First-principles data

r2SCAN+U gives BeCr2O4 (Pnma) (at 600 K) a frequency at 50% cumulative lattice thermal conductivity for 100 nm grains of 146 1/cm and a frequency at 90% cumulative lattice thermal conductivity for 100 nm grains of 291 1/cm.
r2SCAN+U predicts that MnSbO<sub>4</sub> (Cmmm, #65) (at 600 K) has a frequency at 50% cumulative lattice thermal conductivity for 100 nm grains of 145 1/cm and a frequency at 90% cumulative lattice thermal conductivity for 100 nm grains of 335 1/cm.
r2SCAN meta-GGA predicts that BaMg2(AsO4)2 (R-3) (at 600 K) has a frequency at 50% cumulative lattice thermal conductivity for 100 nm grains of 99 1/cm and a frequency at 90% cumulative lattice thermal conductivity for 100 nm grains of 374 1/cm.
r2SCAN meta-GGA predicts that PrBi<sub>2</sub>O<sub>4</sub>Br (P4/mmm, #123) (at 300 K) has a frequency at 50% cumulative lattice thermal conductivity for 100 nm grains of 67 1/cm and a frequency at 90% cumulative lattice thermal conductivity for 100 nm grains of 302 1/cm.
r2SCAN+U gives Ba<sub>3</sub>Mn<sub>2</sub>O<sub>6</sub> (I4/mmm, #139) (at 300 K) a frequency at 50% cumulative lattice thermal conductivity for 100 nm grains of 76 1/cm and a frequency at 90% cumulative lattice thermal conductivity for 100 nm grains of 295 1/cm.
r2SCAN+rVV10 gives Ba<sub>3</sub>Se<sub>2</sub>S (P-3m1, #164) (at 300 K) a frequency at 50% cumulative lattice thermal conductivity for 100 nm grains of 60 1/cm and a frequency at 90% cumulative lattice thermal conductivity for 100 nm grains of 97 1/cm.
r2SCAN meta-GGA predicts that V<sub>2</sub>Co<sub>2</sub>GaSb (I-42d, #122) (at 600 K) has a frequency at 50% cumulative lattice thermal conductivity for 100 nm grains of 87 1/cm and a frequency at 90% cumulative lattice thermal conductivity for 100 nm grains of 208 1/cm.
r2SCAN meta-GGA predicts that TiIrZnAl (F-43m, #216) (at 300 K) has a frequency at 50% cumulative lattice thermal conductivity for 100 nm grains of 80 1/cm and a frequency at 90% cumulative lattice thermal conductivity for 100 nm grains of 275 1/cm.
r2SCAN meta-GGA predicts that CuCrGeS<sub>4</sub> (Imma, #74) (at 600 K) has a frequency at 50% cumulative lattice thermal conductivity for 100 nm grains of 64 1/cm and a frequency at 90% cumulative lattice thermal conductivity for 100 nm grains of 163 1/cm.